Ba₃PbZr₂O₉ (P3̄m1, No. 164)
functional: vdW-DF3-opt2
unit cell volume: 227.8 Å³
number of atoms in the cell: 15
volume per atom: 15.19 Å³

Sc₂TiPt₃ (P4/mmm, No. 123)
functional: r²SCAN
conventional cell volume: 103.0 Å³
number of atoms in the cell: 6